At the AMSET without the carriers' screening of phonons (r2SCAN's bands fitted to HSE06's, with spin-orbit coupling) level, lanthanum diphosphide (Cc, #9) shows a Fröhlich scattering fraction for electrons in the impurity-free crystal at 600 K of 97 %, an n-type power factor anisotropy at 600 K (AMSET, best-axis peak over worst-axis value at the same doping) of 1.5, a maximum n-type power factor along the best axis at 600 K (AMSET) of 9.3 μW/(cm K²), an AMSET n-type conductivity at 600 K for n = 10¹⁹ cm⁻³ of 46 S/cm and a μn from AMSET at 600 K and 10¹⁹ electrons/cm³ of 28 cm² V⁻¹ s⁻¹.